DFT results

| crystal | space group | method | result |
|---|---|---|---|
| SnTe | I4/m | r2SCAN+rVV10 | volume of the unit cell 555.0 Å³; number of formula units Z 8 |
| CsScSSe | No. 160 | HSE06 | volume of the conventional unit cell (hexagonal axes, Z = 3) 330.8 Å³ |
| FrGeCl<sub>3</sub> | No. 221 | r2SCAN+rVV10 | volume of the conventional unit cell (5 atoms) 145.8 Å³; volume per atom 29.15 Å³ |
| B2 LiMg | Pm-3m | PBE | unit cell volume (2 atoms) 40.44 Å³; volume per atom 20.22 Å³ |